We ran r2SCAN+U on FeVO3 (R32) and found that its unit cell volume (hexagonal axes, 30 atoms) is 305.4 Å³.